DFT results

* ZnCuTi2 [P4/mmm, No. 123]: DFT-r2SCAN plasma energy ħω_p 2.86 eV, rms band velocity at the Fermi level 2.66 ×10⁵ m/s, resistivity–mean free path product (ρλ) 16.9 ×10⁻¹⁶ Ω m², lowest plasma frequency ωp 2.07 eV, ωp,max 3.19 eV, product of bulk resistivity and mean free path (ρ0λ) along the optimal axis 13.9 ×10⁻¹⁶ Ω m²
* BiSbO3 [Pnnm, No. 58]: r2SCAN+rVV10 distance to the convex hull 89 meV per atom, energy of cohesion 4.12 eV atom⁻¹, density 7.19 g/cc, DFT+SOC formation energy -1.259 eV atom⁻¹
* TiMn3O8 [P63mc, No. 186]: r2SCAN+U distance to the convex hull 49 meV per atom, density 4.52 g/cc
* SrMgSSe [R3m]: MACE-MPA-0 (machine-learned potential) bulk modulus 53 GPa
* TaCr2Se6 [C2/m, No. 12]: r2SCAN+rVV10 (remark: metallic, and in good metals electrons carry most of the heat) bulk modulus divided by modulus of rigidity 2.18, vl 3.05 km/s, speed of sound (transverse waves) 1.63 km/s, average elastic wave velocity vm 1.82 km/s, ΘD 193 K, κ_min 0.45 W/(m K)
* Ga4Au4Ba [P42/nmc, No. 137]: DFT-r2SCAN volume-normalised absorption cross-section of a small spherical particle in water over 400–700 nm 16 μm²/μm³, volume-normalised absorption cross-section of a small spherical particle in water over 700–1350 nm 4.0 μm²/μm³
* AuBiTl2Br6 [P1, No. 1]: r2SCAN+rVV10 distance to the convex hull 57 meV per atom, energy of cohesion 2.71 eV atom⁻¹, density 6.44 g/cc, DFT+SOC formation energy -0.633 eV atom⁻¹
* V6CrSi [Pm-3]: DFT-r2SCAN vanadium electric field gradient (Vzz) -4.28 ×10²¹ V/m², asymmetry parameter of the electric field gradient at V 0.86, magnitude of the V quadrupole coupling constant 5.39 MHz, highest pure quadrupole resonance frequency of vanadium 1.06 MHz, chromium electric field gradient (Vzz) 0.00 ×10²¹ V/m², silicon electric field gradient (Vzz) 0.00 ×10²¹ V/m²
* wurtzite HgTe: r2SCAN+rVV10 heat of formation -0.15 eV atom⁻¹ [observed: HgTe (F-43m): formation enthalpy = -7.6 kcal/mol (298 K)]
* Cmc21 Si2N2O(110) on top of Pm-3m Ca3BiN(110): r2SCAN+rVV10 with HSE06 band edges valence band offset ΔEv (positive if lower in Ca3BiN) -3.94 eV, conduction band offset ΔEc (positive if lower in Ca3BiN) 2.00 eV
* AgSbTe2 [R-3m, No. 166], valence-band holes: r2SCAN with spin–orbit coupling (remark: The undoped crystal's own electrons and holes change the coefficient by 10 μV/K or more up to 10²¹ per cm³ at 300 K, up to 10²¹ at 600 K and up to 10²¹ at 900 K, and the second set's often at heavier doping and lower temperature too. Those values hang on the overlap, and on giving electrons and holes the same relaxation time. r2SCAN can close a real gap. HSE06 gives these bands no gap) thermoelectric power (TEP) at 300 K with doping of 1e+18 per cubic centimetre 21 μV/K, thermoelectric power (TEP) at 300 K with doping of 1e+19 per cubic centimetre 21 μV/K, thermoelectric power (TEP) at 300 K with doping of 1e+20 per cubic centimetre 23 μV/K, thermoelectric power (TEP) at 300 K with doping of 1e+21 per cubic centimetre 21 μV/K
* AlCuMg [Imma, No. 74]: DFT-r2SCAN reflectance at 450 nm 72 %, reflectance at 550 nm 73 %, reflectance at 633 nm 72 %, reflectance at 650 nm 72 %